First-principles data

Task: estimate the HSE06 result for the cesium cadmium thallium chloride CsCdTlCl6 [#149] (under biaxial strain of -0.75% in the (0001) plane).
Answer: calculated Eg 3.47 eV

Task: estimate the HSE06 result for LaAtBr [#63].
Answer: calculated Eg 0.00 eV

Task: estimate the HSE06 result for La6P5F [C2/m].
Answer: calculated Eg 0.00 eV

Task: estimate the HSE06 result for the cesium radium cobalt fluoride CsRa2Co2F9 [#160].
Answer: calculated Eg 5.16 eV

Task: estimate the HSE06 result for Ca2BaSbP [#99].
Answer: calculated Eg 2.18 eV

Task: estimate the r2SCAN result for LuSc3B4O12 [#2].
Answer: calculated Eg 4.74 eV

Task: estimate the evGW@r²SCAN result for MgCN2 [R-3m] (remark: doubtful: the step to a band edge, which was taken from another method's bands, may not hold here).
Answer: calculated Eg 6.61 eV

Q: What does HSE06 give for C10H12Cl2O4 [#14]?
A: The calculated Eg is 3.52 eV.

Task: estimate the PBEsol result for Sr2Mn4Si3Ge [Amm2] (at 6 GPa).
Answer: calculated Eg 0.00 eV

Q: What does HSE06 give for the magnesium scandium hafnium nitride MgScHf2N4 [#74]?
A: The calculated Eg is 0.00 eV.

Q: What does HSE06 give for NiBiIO6 [#163]?
A: The calculated Eg is 2.99 eV.

Q: What does PBEsol give for the Mn-Fe-Pt-Ni compound MnFePt2Ni4 [#115]?
A: The calculated Eg is 0.00 eV.

Task: estimate the r²SCAN-L result for the platinum palladium telluride Pt5PdTe12 [#12].
Answer: calculated Eg 0.00 eV

Task: estimate the HSE06 result for AcYGeO5 [#15].
Answer: calculated Eg 4.97 eV

Q: What does r2SCAN give for the Ru-Ir-Sn compound RuIr3Sn8 [#221]?
A: The calculated Eg is 0.00 eV.

Task: estimate the r²SCAN+D3(BJ) result for a 2D form of BiAs3S6 [#11] (2-layer slab).
Answer: calculated Eg 0.92 eV

Q: What does HSE06 give for the sodium indium rhodium oxide Na3In2RhO6 [#12]?
A: The calculated Eg is 3.21 eV.

Task: estimate the HSE06 result for Cu2GaSeS2 [Cc].
Answer: calculated Eg 0.00 eV

Q: What does r2SCAN give for the strontium beryllium protactinium nitride SrBePaN3 [#11]?
A: The calculated Eg is 2.13 eV.

Task: estimate the HSE06 result for TlAg2MoCl8 [P-1].
Answer: calculated Eg 1.75 eV

Q: What does r2SCAN give for the Fe-Pd compound FePd5 [#155]?
A: The calculated Eg is 0.00 eV.

Q: What does HSE03 give for the Ti-Pt compound Ti2Pt [#139]?
A: The calculated Eg is 0.00 eV.

Q: What does HSE06 give for NaGeSb [#186] (under biaxial strain of +1% in the (0001) plane)?
A: The calculated Eg is 0.36 eV.

Q: What does HSE06 give for AuAgI2Cl2 [#15]?
A: The calculated Eg is 1.50 eV.